According to DFT (r2SCAN), KY2PS2 (space group P-3m1, trigonal) (temperature: 300) has a LTC in the direction of easiest heat flow at 300 K from the phonon Boltzmann equation at the r2SCAN level of 7.19 W/mK, an average lattice thermal conductivity κL at 300 K without isotope scattering (Boltzmann transport equation, r2SCAN) of 5.80 W/mK, a 4-phonon to total scattering rate ratio for heat-carrying modes (phonon BTE, r2SCAN, 300 K) of 7 % and a Λ50 at 300 K (phonon BTE, r2SCAN) of 25.2 nm.